| formula | space group | method | electron polaron level depth (E$_{CBM}$ − ε$_{pol}$) [eV] | self-trapping energy E$_{ST}$ for electrons [eV] |
|---|---|---|---|---|
| Ba2ZnGe2O7 | P-421m | r2SCAN+rVV10 | 2.08 | 0.09 |